Simulation summary

Formula; Symmetry; System; measured; Method; Linear specific heat coefficient γ [mJ/(mol K²)]
NiIrLaCa; Amm2; -; -; PBEsol+DMFT; 5.368
Cu₃NiCo; Imm2; under an applied pressure of 20 GPa; -; PBEsol+DMFT; 41.110
Ti6In2CN; Fm-3m; -; -; PBEsol+DMFT; 21.33
Co3Zn; P4/mmm; -; -; PBEsol+DMFT; 63.32
MoTa; Cmmm; -; -; PBEsol+DMFT; 3.398
AlRu; Pmmn; -; -; PBEsol+DMFT; 6.684
CuTi₂Zr₃; P4/mmm; -; -; PBEsol+DMFT; 20.370
MoS₂; P4₂/mnm; -; -; PBEsol+DMFT; 5.166
Ga₃RhSc₃Si₂; P6̄2m; -; -; PBEsol+DMFT; 6.570
AlCoSi; P2₁/m; -; -; PBEsol+DMFT; 4.200
RuCaO₃; R3̄c; -; RuCaO3 (Pnma): Sommerfeld coefficient 84 mJ/(mol K²) (fit between 3 and 10 K); PBEsol+DMFT; 23.790
Ga₂ZnCoLa; I4̄m2; -; -; PBEsol+DMFT; 34.205